Simulation summary

Compound  Symmetry  Case  Method  Remark  Result
BiLa4As3(100) slab  I4/mmm  -  r²SCAN  on (100), N next to La, H to As and La  NH3 dissociation barrier starting from the gas-phase molecule at the r2SCAN level 0.47 eV; r2SCAN NH3* dissociation barrier 1.27 eV; r2SCAN transition-state energy for NH3 dissociation 0.47 eV
Tb4HgS2  Cmcm  (130) surface  r²SCAN  on (130), with the saddle 0.29 eV below the gas  NH3 dissociation barrier starting from the gas-phase molecule at the r2SCAN level 0.00 eV